formula, space group, functional, result
NaAl(CO3)2, R-3, DFT-r2SCAN, magnetic moment per formula unit 0.00 μB
sodium tetrachlorozincate (Na2ZnCl4), No. 227, DFT-r2SCAN, magnetic moment 0.00 μB per formula unit
Hf2N3Pb2Zr, No. 139, DFT-r2SCAN, total magnetic moment 0.00 μB/formula unit
BiNiO5Sr2, No. 46, DFT-r2SCAN, net magnetic moment 0.00 μB/formula unit